{"compound": "Mg2Hf2Ir3", "space_group": "R-3m", "method": "r2SCAN", "5d-projected local density of states at the Fermi level per eV per hafnium atom": 0.69, "5d-projected local density of states at the Fermi level per eV per iridium atom": 0.28}
{"compound": "CaBi2", "space_group": "Cmcm", "method": "rVV10", "ΔH_f [eV per atom]": -0.5}
{"compound": "Cs4Rb2Zn2O5", "space_group": "Cm", "method": "r2SCAN", "ΔH_f [eV per atom]": -1.4}
{"compound": "Ru3Ir5", "space_group": "Pmm2", "method": "r2SCAN", "plasma frequency [eV]": 6.82, "Fermi-surface rms average of v_F [×10⁵ m/s]": 5.15, "resistivity–mean free path product (ρλ) [×10⁻¹⁶ Ω m²]": 6.03, "min. plasma freq. [eV]": 5.85, "ω_p,max [eV]": 7.48, "ρλ along the most favorable axis [×10⁻¹⁶ Ω m²]": 5.05}
{"compound": "Au5SbS4", "space_group": "P-1", "method": "r2SCAN+rVV10", "volume per atom [Å³ per atom]": 23}
{"compound": "Sr2MgAg3Zn4", "space_group": "P-4m2", "method": "r2SCAN", "real part of the dielectric function at 633 nm": -17, "imaginary permittivity ε″ at 633 nm": 9.2}
{"compound": "RbWSbO6", "space_group": "Ima2", "method": "r2SCAN", "distance to the convex hull [meV/atom]": 0.0, "cohesive energy [eV per atom]": 5.23, "D_calc [g cm⁻³]": 5.93, "ΔH_f (incl. SOC) [eV per atom]": -2.075}
{"compound": "MgPd2Sb", "space_group": "Fm-3m", "method": "PET-OMAD-S (machine-learned potential)", "bulk modulus B [GPa]": 115}
{"compound": "YZr2Co9", "space_group": "R3m", "method": "r2SCAN", "total magnetic moment per atom [μB per atom]": 0.9}
{"compound": "Ba5Nb2O9(O2)", "space_group": "C2/c", "method": "r2SCAN", "strongest infrared line wavenumber [1/cm]": 283, "intensity of the strongest IR band [km/mol]": 1904, "sum of IR intensities [km/mol]": 15405, "highest polar LO phonon frequency [1/cm]": 799}
{"compound": "LaIrAl6", "space_group": "P4/mmm", "method": "r2SCAN", "G [GPa]": 56.7, "modulus of elasticity [GPa]": 142, "Poisson coefficient": 0.26, "D_calc [g cm⁻³]": 5.28, "bulk modulus (K) [GPa]": 96.8, "A^U": 0.03}
{"compound": "4H-niobium diselenide", "method": "r2SCAN+rVV10", "electron spin polarisation at ε_F [%]": -45}
{"compound": "Mg3PdIn", "space_group": "C2/m", "method": "r2SCAN", "average net Bader charge per Mg atom [e]": 1.45, "average net Bader charge per Pd atom [e]": -2.59, "average net Bader charge per In atom [e]": -1.76}
{"compound": "Ba3SrTa2Mo2O12", "space_group": "Pn-3m", "method": "r2SCAN", "site magnetic moment (max.) [μB]": 1.49, "spontaneous magnetization [T]": 0.00, "energetic preference for ferromagnetism over the lowest-lying alternative ordering [meV per magnetic atom]": -135}
{"compound": "Cs4Mg3Br2Cl8", "space_group": "Cmce", "method": "r2SCAN", "G [GPa]": 10, "modulus of elasticity [GPa]": 25}
{"compound": "AgCdCr4Se8", "space_group": "F-43m", "method": "r2SCAN", "total magnetic moment per atom [μB per atom]": 0.8}
{"compound": "Ca2Rh5GaSi2", "space_group": "P4/mbm", "method": "r2SCAN", "per-atom electron population of the occupied Si(3p) states": 2.8, "centre of gravity of the occupied Si 3p states with respect to the Fermi energy [eV]": -4.33}
{"compound": "NaSrInF6", "space_group": "P-31c", "method": "HSE06", "calculated smallest direct gap [eV]": 7.79, "bandgap calculated with spin–orbit coupling (SOC) [eV]": 7.79}
{"compound": "Co7Pt3", "space_group": "C2/m", "method": "r2SCAN", "fractional change in magnetic moment per fractional change in volume": 0.34, "bulk modulus (K) [GPa]": 212}
{"compound": "Mg2CdZnTe4", "space_group": "P-4m2", "system": "+1% biaxial strain in the (110) plane", "method": "PBEsol", "static relative permittivity": 10}
{"compound": "Bi2SbSe4", "space_group": "C2/m", "method": "r2SCAN+rVV10", "V_zz(Bi) [×10²¹ V/m²]": -22.1, "η of the EFG at Bi": 0.45, "magnitude of the Bi quadrupole coupling constant [MHz]": 225, "highest nuclear quadrupole resonance frequency of bismuth [MHz]": 36.9, "V_zz(Sb) [×10²¹ V/m²]": -27.2, "η of the EFG at Sb": 0.04}
{"compound": "Sr3Ca2(PO4)3F", "space_group": "P1", "method": "r2SCAN", "average net Bader charge per Sr atom [e]": 1.68, "average net Bader charge per Ca atom [e]": 1.67, "average net Bader charge per P atom [e]": 3.86, "average net Bader charge per O atom [e]": -1.59, "average net Bader charge per F atom [e]": -0.86}
{"compound": "HfCu4Zn", "space_group": "F-43m", "method": "PET-OMat-S (machine-learned potential)", "lowest ω_opt(Γ) (< 0 if imaginary) [1/cm]": 91.11}
{"compound": "SnSi5", "space_group": "I-4m2", "system": "at 1.5 GPa", "method": "PBEsol", "remark": "doubtful: the gap is so narrow that the bands may be crossed or inverted", "calculated minimum direct energy gap [eV]": 0.163}
{"compound": "Rb3Sc2NpS6", "space_group": "C2/m", "method": "r2SCAN+rVV10", "E(VB) − E(VB−1) in the spin channel of the valence-band maximum [eV]": 0.12}
{"compound": "RhBi3", "space_group": "Pnma", "system": "(100) surface, ending in Bi over RhBi", "method": "r2SCAN+rVV10", "outward relaxation of surface Bi atoms relative to the slab center [Å]": 0.12}
{"compound": "Al5N2P2As", "space_group": "R3m", "system": "uniaxial [1-100] strain of -1%", "method": "r2SCAN", "lowest ω_opt(Γ) (< 0 if imaginary) [1/cm]": 60.77}
{"compound": "CsMg4PAs2", "space_group": "P4/mmm", "system": "at 4.5 GPa", "method": "r2SCAN", "lowest ω_opt(Γ) (< 0 if imaginary) [1/cm]": 67.15, "average high-frequency dielectric constant": 6.635, "polarization-averaged long-wavelength refractive index": 2.576}
{"compound": "Cd2SiTe4", "space_group": "I-42m", "method": "PET-MAD-S 1.6+D3(BJ) (machine-learned potential)", "lowest ω_opt(Γ) (< 0 if imaginary) [1/cm]": 41.05}
{"compound": "RuO2", "space_group": "P42/mnm", "system": "-1.5% biaxial strain in the (110) plane", "method": "r2SCAN", "lowest ω_opt(Γ) (< 0 if imaginary) [1/cm]": 161.9}
{"compound": "CuMnO2", "space_group": "C2/m", "method": "PBE0", "calculated smallest direct gap [eV]": 3.35}
{"compound": "EuZnGe", "space_group": "P63/mmc", "system": "(10-10) surface, ending in half a plane of Eu over ZnGe", "method": "r2SCAN", "outward relaxation of surface Eu atoms relative to the slab center [Å]": 0.07}